Simulation summary

[self-consistent phonons (a learned potential corrected by r²SCAN, on DFT's structure as the potential relaxed it when warm)] Ge5Si (Imm2), temperature: 300: static frequency of the softest supercell mode at 300 K from SCPH with an r2SCAN-corrected MLIP = 36 1/cm, lowest static phonon frequency among unit-cell-doubling modes at 300 K from SCPH using an r²SCAN-corrected interatomic potential = 64 1/cm, static-limit frequency of the softest q = 0 optical phonon at 300 K from SCPH with a machine-learned force field corrected to r²SCAN = 85 1/cm, anharmonicity measure σ at 300 K from SCPH with an r2SCAN-corrected potential = 0.15, volume at 300 K from SCPH with an r2SCAN-corrected machine-learned potential = 22.45 Å³/atom, vibrational contribution to the free energy at 300 K by SCPH with an interatomic potential corrected to the r2SCAN level = -5.2 meV per atom
[self-consistent phonons (a learned potential corrected by r²SCAN+rVV10, on DFT's structure as the potential relaxed it when warm)] rock-salt LiI, temperature: 300: static frequency of the softest supercell mode at 300 K from SCPH with an r2SCAN-corrected MLIP = 26 1/cm, lowest static phonon frequency among unit-cell-doubling modes at 300 K from SCPH using an r²SCAN-corrected interatomic potential = 44 1/cm, static-limit frequency of the softest q = 0 optical phonon at 300 K from SCPH with a machine-learned force field corrected to r²SCAN = 137 1/cm, static frequency of the lowest zone-center optical phonon, if polar, at 300 K (SCPH, r2SCAN-corrected potential) = 137 1/cm, degree of anharmonicity σ at 300 K from SCPH, as relaxed with a machine-learning potential corrected to r²SCAN+rVV10 = 0.45, vibrational contribution to the free energy at 300 K by SCPH with an interatomic potential corrected to the r2SCAN level = -48.5 meV per atom
[self-consistent phonons (a learned potential corrected by r²SCAN, on DFT's structure as the potential relaxed it when warm)] Ba3TaCuAs4 (P2_1/m), temperature: 300: static frequency of the softest supercell mode at 300 K from SCPH with an r2SCAN-corrected MLIP = 22 1/cm, lowest static phonon frequency among unit-cell-doubling modes at 300 K from SCPH using an r²SCAN-corrected interatomic potential = 22 1/cm, static-limit frequency of the softest q = 0 optical phonon at 300 K from SCPH with a machine-learned force field corrected to r²SCAN = 36 1/cm, anharmonicity measure σ at 300 K from SCPH with an r2SCAN-corrected potential = 0.21, volume at 300 K from SCPH with an r2SCAN-corrected machine-learned potential = 31.19 Å³/atom, vibrational contribution to the free energy at 300 K by SCPH with an interatomic potential corrected to the r2SCAN level = -53.2 meV per atom
[self-consistent phonons (a learned potential corrected by r²SCAN, on DFT's structure as the potential relaxed it when warm)] K2UTiO6 (Fm-3m), temperature: 300: static frequency of the softest supercell mode at 300 K from SCPH with an r2SCAN-corrected MLIP = -80 1/cm, lowest static phonon frequency among unit-cell-doubling modes at 300 K from SCPH using an r²SCAN-corrected interatomic potential = -80 1/cm, static-limit frequency of the softest q = 0 optical phonon at 300 K from SCPH with a machine-learned force field corrected to r²SCAN = 134 1/cm, anharmonicity score σ^A with quantum zero-point fluctuations at 300 K from SCPH using an r2SCAN-corrected machine-learned potential = 0.45, volume at 300 K from SCPH with an r2SCAN-corrected machine-learned potential = 13.64 Å³/atom, σ^A (300 K, SCPH, r2SCAN-corrected MLIP, no zero-point motion) = 0.46
[self-consistent phonons (a learned potential corrected by r²SCAN, on DFT's structure as the potential relaxed it when warm)] YCu2ScTe4 (P2/m), temperature: 300: static frequency of the softest supercell mode at 300 K from SCPH with an r2SCAN-corrected MLIP = 24 1/cm, lowest static phonon frequency among unit-cell-doubling modes at 300 K from SCPH using an r²SCAN-corrected interatomic potential = 24 1/cm, static-limit frequency of the softest q = 0 optical phonon at 300 K from SCPH with a machine-learned force field corrected to r²SCAN = 53 1/cm, anharmonicity measure σ at 300 K from SCPH with an r2SCAN-corrected potential = 0.29, volume at 300 K from SCPH with an r2SCAN-corrected machine-learned potential = 28.33 Å³/atom, vibrational contribution to the free energy at 300 K by SCPH with an interatomic potential corrected to the r2SCAN level = -48.2 meV per atom
[self-consistent phonons (a learned potential corrected by r²SCAN, on DFT's structure as the potential relaxed it when warm)] Ba2GaTaO6 (Fm-3m), temperature: 300: static frequency of the softest supercell mode at 300 K from SCPH with an r2SCAN-corrected MLIP = 69 1/cm, lowest static phonon frequency among unit-cell-doubling modes at 300 K from SCPH using an r²SCAN-corrected interatomic potential = 85 1/cm, static-limit frequency of the softest q = 0 optical phonon at 300 K from SCPH with a machine-learned force field corrected to r²SCAN = 130 1/cm, anharmonicity measure σ at 300 K from SCPH with an r2SCAN-corrected potential = 0.21, volume at 300 K from SCPH with an r2SCAN-corrected machine-learned potential = 13.24 Å³/atom, vibrational contribution to the free energy at 300 K by SCPH with an interatomic potential corrected to the r2SCAN level = 25.6 meV per atom
[self-consistent phonons (a learned potential corrected by r²SCAN, on DFT's structure as the potential relaxed it when warm)] CaLaO2I (Cmcm), temperature: 300: static frequency of the softest supercell mode at 300 K from SCPH with an r2SCAN-corrected MLIP = 13 1/cm, lowest static phonon frequency among unit-cell-doubling modes at 300 K from SCPH using an r²SCAN-corrected interatomic potential = 18 1/cm, static-limit frequency of the softest q = 0 optical phonon at 300 K from SCPH with a machine-learned force field corrected to r²SCAN = 38 1/cm, static frequency of the lowest zone-center optical phonon, if polar, at 300 K (SCPH, r2SCAN-corrected potential) = 38 1/cm, volume at 300 K from SCPH with an r2SCAN-corrected machine-learned potential = 23.63 Å³/atom
[self-consistent phonons (a learned potential corrected by r²SCAN, on DFT's structure as the potential relaxed it when warm)] Ca2SF2 (P-3m1), temperature: 300: static frequency of the softest supercell mode at 300 K from SCPH with an r2SCAN-corrected MLIP = 51 1/cm, lowest static phonon frequency among unit-cell-doubling modes at 300 K from SCPH using an r²SCAN-corrected interatomic potential = 90 1/cm, static-limit frequency of the softest q = 0 optical phonon at 300 K from SCPH with a machine-learned force field corrected to r²SCAN = 152 1/cm, anharmonicity measure σ at 300 K from SCPH with an r2SCAN-corrected potential = 0.27, volume at 300 K from SCPH with an r2SCAN-corrected machine-learned potential = 17.57 Å³/atom, vibrational contribution to the free energy at 300 K by SCPH with an interatomic potential corrected to the r2SCAN level = 7.0 meV per atom